[r2SCAN+rVV10] Ag2HfCl6 (P-31m), sheet, 4 layers: cleavage energy E_cl = 0.20 J/m^2
[HSE06+D3] AuAsTe (Pca21), atomically thin sheet, 2-layer: cleavage energy E_cl = 0.35 J/m^2
[MACE-MPA-0+D3(BJ) (machine-learned potential)] AsSeCl (P21/m), atomically thin sheet, 2-layer: cleavage energy E_cl = 0.26 J/m^2
[r2SCAN+D3(BJ)] WV3Se8 (Cm), atomically thin sheet, 1L: cleavage energy E_cl = 0.46 J/m^2
[r2SCAN+D3(BJ)] BiSeBr (P63mc), sheet, 1 layer: cleavage energy E_cl = 0.24 J/m^2
[r2SCAN+D3(BJ)] WMo2SSe5 (Cm), atomically thin sheet, 1L: cleavage energy E_cl = 0.44 J/m^2
[HSE06+D3] HgHI (P1), atomically thin sheet, 2-layer: cleavage energy E_cl = 0.08 J/m^2
[r2SCAN+rVV10] LiSO3F (C2/m), atomically thin sheet, 1L: cleavage energy E_cl = 0.25 J/m^2
[rVV10] ZrSn2S6 (P-31m), atomically thin sheet, 3-layer: cleavage energy E_cl = 0.34 J/m^2
[PET-MAD-S 1.6+D3(BJ) (machine-learned potential)] HfSn2S3Se3 (R3), atomically thin sheet, 2-layer: cleavage energy E_cl = 0.32 J/m^2
[rev-vdW-DF2] TiS2 (R3m), atomically thin sheet, 5-layer: cleavage energy E_cl = 0.39 J/m^2
[r2SCAN+D3(BJ)] Hf3ZrSeTe7 (Cm), atomically thin sheet, 1L: cleavage energy E_cl = 0.35 J/m^2
[HSE06+D3] ZrWMoS6 (Cm), atomically thin sheet, 2-layer: cleavage energy E_cl = 0.34 J/m^2
[rVV10] RhSbSe4 (C2/m), atomically thin sheet, 3-layer: cleavage energy E_cl = 0.46 J/m^2
[r2SCAN+D4] Bi2S2Se (R-3m), atomically thin sheet, 1L: cleavage energy E_cl = 0.23 J/m^2
[HSE06+D3] AlPSiS (P3m1), sheet, 2 layers: cleavage energy E_cl = 0.25 J/m^2